Formula, Space group, Method, Result
KTlBa5Nb8O26, No. 8, DFT (r2SCAN), volume of the conventional unit cell (Z = 2) 1289 Å³
C2N2, No. 61, DFT (r2SCAN), volume of the unit cell (16 atoms) 281.1 Å³
ordered GaSb0.5As1.5, No. 156, r2SCAN+rVV10, cell volume V 565.0 Å³; number of atoms in the cell 24
Ca3TiO5, No. 12, DFT (r2SCAN), volume of the unit cell (144 atoms) 2033 Å³
PtHf12Sn3O32, No. 5, DFT (r2SCAN), unit cell volume (96 atoms) 1162 Å³
Ca3Ir2Si3, Cmcm, DFT (r2SCAN), cell volume V 658.6 Å³; number of formula units Z 4
LaFI2, No. 194, PBEsol+D3(BJ), conventional cell volume 225.1 Å³; number of formula units Z 2; volume per atom 28.14 Å³
Mo4SnPb3O16, R3, DFT (r2SCAN), conventional cell volume (hexagonal axes) 1183 Å³; number of atoms in the cell 72
In6AsSb5, No. 156, PET-OMat-S (machine-learned potential), unit-cell volume (12 atoms) 424.4 Å³
Cs5CuBi2, R-3m, DFT (PBEsol), cell volume (hexagonal axes) 1067 Å³; number of atoms in the cell 24; volume per atom 44.47 Å³
TlUF6, No. 148, DFT (r2SCAN), "conventional cell volume (hexagonal axes, 24 atoms) 405.8 Å³"
Ca3Ga2Ge2, Immm, DFT (r2SCAN), unit cell volume 335.7 Å³; number of atoms in the cell 14; volume per atom 23.98 Å³
Cs3Cr2I3Br6, No. 160, DFT (PBE), conventional cell volume (hexagonal axes) 1653 Å³; number of atoms in the cell 42
YVCu2Te4, No. 10, optPBE-vdW, unit-cell volume 218.2 Å³; number of formula units Z 1
RbNa2AuO2, No. 58, DFT (r2SCAN), unit cell volume (Z = 2) 225.5 Å³
CaCoCuSi2, No. 119, SevenNet-0 (machine-learned potential), unit-cell volume 156.4 Å³; number of atoms in the cell 10
GeSiN2O, No. 8, DFT (LDA), cell volume 252.2 Å³; number of formula units Z 4
Ba3Po2Se, No. 164, r2SCAN+rVV10, unit cell volume 253.2 Å³; number of formula units Z 1
Mn2AuS3, Ibam, DFT (r2SCAN), volume of the unit cell (Z = 4) 518.4 Å³; volume per atom 21.60 Å³
Cr4Ir7Si6, Im-3m, DFT (PBE), unit-cell volume 488.2 Å³; number of atoms in the cell 34; volume per atom 14.36 Å³
Gd9BiO15, No. 2, DFT (r2SCAN), unit cell volume (50 atoms) 751.5 Å³
CoPtNi2Ag4, No. 107, EAM (force field), unit cell volume 233.3 Å³; number of formula units Z 2; volume per atom 14.58 Å³
ZnPb3S3Se, R3m, BEEF-vdW, volume of the unit cell (hexagonal axes) 645.4 Å³; number of atoms in the cell 24
YPtGa2, No. 194, DFT (r2SCAN), volume of the conventional unit cell (8 atoms) 151.1 Å³
FeNiGe2, No. 31, DFT (PBEsol), unit cell volume (8 atoms) 102.3 Å³
CuNiAl12, No. 148, PET-OMat-S (machine-learned potential), "cell volume V (hexagonal axes, Z = 3) 646.0 Å³; volume per atom 15.38 Å³"
Ba35PtO36, No. 38, r2SCAN0, unit cell volume (144 atoms) 2903 Å³
Mg3W3Si4O10S6F2, No. 2, r2SCAN+rVV10, unit cell volume 772.2 Å³; number of atoms in the cell 56
GeSb2Se4, No. 160, DFT (LDA), unit-cell volume (hexagonal axes) 512.1 Å³; number of formula units Z 3
AgBiTe2, R-3m, r2SCAN+rVV10, volume of the conventional unit cell (hexagonal axes) 348.4 Å³; number of formula units Z 3
K4ZnP2, No. 20, DFT (r2SCAN), volume of the conventional unit cell (Z = 4) 878.3 Å³
Li8La4TiNb7O28, No. 8, DFT (r2SCAN), unit-cell volume (Z = 2) 1135 Å³